First-principles data

1. SrCaMn4P4 in Cmmm: PBEsol+DMFT electronic heat capacity coefficient γ 93.25 mJ/(mol K²)
2. tetragonal Li2MoTe4 (lithium molybdenum telluride) in I-42m, no. 121, under 3 GPa pressure: PBEsol+DMFT electronic heat capacity coefficient γ 0.427 mJ/(mol K²)
3. tetragonal Ni-Pt-Co compound Ni5PtCo2 in I4/mmm, no. 139: PBEsol+DMFT electronic heat capacity coefficient γ 200.40 mJ/(mol K²)
4. (001) tetragonal Ni-Cu compound NiCu surface in I41/amd, no. 141, film 8.7 angstroms in thickness: PBEsol+DMFT electronic heat capacity coefficient γ 39.08 mJ/(mol K²)
5. Ru2CoAl2 in I4/mmm, (001) surface, 7.0 Å film: PBEsol+DMFT electronic heat capacity coefficient γ 50.70 mJ/(mol K²)
6. orthorhombic TiV2WN2 (titanium vanadium tungsten nitride) in Imm2, no. 44, (010) surface, film 4.2 angstroms in thickness: PBEsol+DMFT electronic heat capacity coefficient γ 10.374 mJ/(mol K²)
7. CuAl2-type iron digermanide (FeGe2): PBEsol+DMFT electronic heat capacity coefficient γ 33.09 mJ/(mol K²)
8. tetragonal Ti-Ni-Al compound TiNi2Al in P4/mmm, no. 123: PBEsol+DMFT electronic heat capacity coefficient γ 9.348 mJ/(mol K²) [experimental value: TiNi2Al (Heusler, Fm-3m): Sommerfeld coefficient 13.368 mJ/(mol K²)]
9. tetragonal Ti-Mo-Zn compound Ti2MoZn3 in P4/mmm, no. 123: PBEsol+DMFT electronic heat capacity coefficient γ 18.192 mJ/(mol K²)
10. orthorhombic NiSi2P3 in Imm2, no. 44, uniaxial strain ∥ [001]: +1.5%: PBEsol+DMFT electronic heat capacity coefficient γ 3.654 mJ/(mol K²)
11. orthorhombic Ru-Ir compound RuIr2 in Immm, no. 71: PBEsol+DMFT electronic heat capacity coefficient γ 6.855 mJ/(mol K²)
12. tetragonal Pd5InP (palladium indium phosphide) in P4/mmm, no. 123: PBEsol+DMFT electronic heat capacity coefficient γ 2.856 mJ/(mol K²)
13. trigonal TiV2Si2C5 in P3m1, no. 156: PBEsol+DMFT electronic heat capacity coefficient γ 12.71 mJ/(mol K²)
14. tetragonal Cr4C5 (chromium carbide) in I4/m, no. 87: PBEsol+DMFT electronic heat capacity coefficient γ 21.690 mJ/(mol K²)
15. tetragonal Sc-Nb-Zn compound Sc2NbZn in P4/mmm, no. 123: PBEsol+DMFT electronic heat capacity coefficient γ 9.736 mJ/(mol K²)
16. L11 PdPt in R-3m, no. 166: PBEsol+DMFT electronic heat capacity coefficient γ 8.302 mJ/(mol K²)
17. tetragonal Pt-Pd compound Pt2Pd in I4/mmm, no. 139: PBEsol+DMFT electronic heat capacity coefficient γ 12.591 mJ/(mol K²)
18. FeCuGa2 in P4/mmm, -2.4% uniaxial strain along [001]: PBEsol+DMFT electronic heat capacity coefficient γ 23.080 mJ/(mol K²)
19. Cr-Al compound CrAl12, slab model of the (001) surface, ~8 Å thick: PBEsol+DMFT electronic heat capacity coefficient γ 23.65 mJ/(mol K²)
20. ScCo in Pm-3m: PBEsol+DMFT electronic heat capacity coefficient γ 3.598 mJ/(mol K²) [experimental value: Sommerfeld coefficient 2.96 mJ/(mol K²) (CsCl type)]
21. RuC2 in Immm: PBEsol+DMFT electronic heat capacity coefficient γ 1.821 mJ/(mol K²)
22. tetragonal V6Ga2C (vanadium gallium carbide) in I4/mmm, no. 139, (101) surface, film 8.8 angstroms in thickness: PBEsol+DMFT electronic heat capacity coefficient γ 20.673 mJ/(mol K²)
23. (101) tetragonal Sc-Ru-In compound Sc5Ru4In surface in P4/mmm, no. 123, film 9.4 angstroms in thickness: PBEsol+DMFT electronic heat capacity coefficient γ 19.86 mJ/(mol K²)
24. Y2Ni2Sn, (100) film, about 7 Å thick (on the ordered crystal's own axes), with Pt for the outermost Ni: PBEsol+DMFT electronic heat capacity coefficient γ 8.320 mJ/(mol K²)
25. tetragonal Cr-Rh compound CrRh4 in I4/m, no. 87: PBEsol+DMFT electronic heat capacity coefficient γ 22.325 mJ/(mol K²)
26. (110) orthorhombic Ir-Ni compound Ir3Ni surface in Pmmm, no. 47, film 4.4 angstroms in thickness: PBEsol+DMFT electronic heat capacity coefficient γ 14.488 mJ/(mol K²)
27. orthorhombic Ta-W-Co compound Ta3WCo2 in Fmm2, no. 42, ε_biax = -1.5% in the (001) plane: PBEsol+DMFT electronic heat capacity coefficient γ 13.398 mJ/(mol K²)
28. trigonal Cd3Ti9CN2 in P-3m1, no. 164: PBEsol+DMFT electronic heat capacity coefficient γ 44.49 mJ/(mol K²)
29. orthorhombic Hf3NiGe2 (hafnium nickel germanide) in Pnma, no. 62: PBEsol+DMFT electronic heat capacity coefficient γ 7.764 mJ/(mol K²)
30. (100) tetragonal Ti-Ni-Zn compound Ti2NiZn5 surface in I4/mmm, no. 139, film 3.8 angstroms in thickness: PBEsol+DMFT electronic heat capacity coefficient γ 56.840 mJ/(mol K²)
31. tetragonal Sc-Co-Ga compound Sc3Co2Ga in P4/mmm, no. 123, uniaxial strain ∥ [001]: -1.2%: PBEsol+DMFT electronic heat capacity coefficient γ 17.298 mJ/(mol K²)
32. orthorhombic Co-Cu-Ag-Al compound Co2Cu4AgAl in Pmm2, no. 25: PBEsol+DMFT electronic heat capacity coefficient γ 43.224 mJ/(mol K²)